Calculated properties

Q: What does r²SCAN+rVV10 give for ZrI2 (zirconium diiodide) (space group R-3m)?
A: The unit cell volume (hexagonal axes, 18 atoms) is 557.1 Å³.